1. B2 PdCu in Pm-3m: DFT-PBE compression modulus 154 GPa
2. Ta₅Os₂Al in I4/mmm: DFT-PBE density ρ 16.28 g/cc, ΔE vs. competing phases 113 meV/atom, atomisation energy per atom 7.86 eV/atom, N(E_F) 0.73 per eV per atom